According to r2SCAN meta-GGA, monoclinic Ba2BiCmO6 (P21/c) has a one-dimensional rms displacement of Ba atoms at 0 K of 0.039 angstrom, a one-dimensional rms displacement of Bi atoms at 0 K of 0.026 angstrom, a one-dimensional rms displacement of Cm at 0 K of 0.027 angstrom and a one-dimensional rms displacement of O atoms at 0 K of 0.067 angstrom.

At the r²SCAN+U level, monoclinic Ni2Si(P2O7)2 (C2/c) shows a one-dimensional rms displacement of Ni atoms at 0 K of 0.042 angstrom, a one-dimensional rms displacement of Si atoms at 0 K of 0.040 angstrom, a one-dimensional rms displacement of P atoms at 0 K of 0.040 angstrom and a one-dimensional rms displacement of O atoms at 0 K of 0.058 angstrom.

According to r²SCAN+U, monoclinic Ba2Co(OH)6 (P21/c) has a one-dimensional rms displacement of Ba atoms at 0 K of 0.040 angstrom, a one-dimensional rms displacement of Co atoms at 0 K of 0.046 angstrom, a one-dimensional rms displacement of O atoms at 0 K of 0.069 angstrom and a one-dimensional rms displacement of H atoms at 0 K of 0.142 angstrom.

At the r²SCAN+U level, BaCaFeF7 (P2/c) shows a one-dimensional rms displacement of Ba atoms at 0 K of 0.040 angstrom, a one-dimensional rms displacement of Ca atoms at 0 K of 0.048 angstrom, a one-dimensional rms displacement of Fe atoms at 0 K of 0.041 angstrom and a one-dimensional rms displacement of F atoms at 0 K of 0.067 angstrom.

At the r²SCAN+rVV10 level, 2H-MoTe2 (P63/mmc) shows a one-dimensional rms displacement of Mo atoms at 0 K of 0.034 angstrom and a one-dimensional rms displacement of Te atoms at 0 K of 0.035 angstrom.

At the r²SCAN+rVV10 level, Fr2Ag2ZrSe4 (C222) shows a one-dimensional rms displacement of Fr atoms at 0 K of 0.044 angstrom, a one-dimensional rms displacement of Ag atoms at 0 K of 0.051 angstrom, a one-dimensional rms displacement of Zr atoms at 0 K of 0.038 angstrom and a one-dimensional rms displacement of Se atoms at 0 K of 0.047 angstrom.

According to r2SCAN meta-GGA, orthorhombic potassium beryllium fluoride KBeF3 (P212121) has a one-dimensional rms displacement of K atoms at 0 K of 0.065 angstrom, a one-dimensional rms displacement of Be atoms at 0 K of 0.066 angstrom and a one-dimensional rms displacement of F atoms at 0 K of 0.073 angstrom.

According to r²SCAN+U, harmunite (CaFe2O4) has a one-dimensional rms displacement of Ca atoms at 0 K of 0.045 angstrom, a one-dimensional rms displacement of Fe atoms at 0 K of 0.038 angstrom and a one-dimensional rms displacement of O atoms at 0 K of 0.053 angstrom.

According to r²SCAN+U, monoclinic cobalt niobium oxide CoNbO4 (C2/m) has a one-dimensional rms displacement of Co atoms at 0 K of 0.033 angstrom, a one-dimensional rms displacement of Nb atoms at 0 K of 0.030 angstrom and a one-dimensional rms displacement of O atoms at 0 K of 0.053 angstrom.

At the r2SCAN meta-GGA level, orthorhombic GeB4O7 (Pmn21) shows a one-dimensional rms displacement of Ge atoms at 0 K of 0.040 angstrom, a one-dimensional rms displacement of B atoms at 0 K of 0.048 angstrom and a one-dimensional rms displacement of O atoms at 0 K of 0.048 angstrom.

At the r²SCAN+rVV10 level, K(NH3)2NH2 (C2221) shows a one-dimensional rms displacement of K atoms at 0 K of 0.066 angstrom, a one-dimensional rms displacement of N atoms at 0 K of 0.087 angstrom and a one-dimensional rms displacement of H atoms at 0 K of 0.165 angstrom.

According to r2SCAN meta-GGA, Na4BiPu3S8 (R-3m) has a one-dimensional rms displacement of Na atoms at 0 K of 0.074 angstrom, a one-dimensional rms displacement of Bi atoms at 0 K of 0.035 angstrom, a one-dimensional rms displacement of Pu atoms at 0 K of 0.032 angstrom and a one-dimensional rms displacement of S atoms at 0 K of 0.054 angstrom.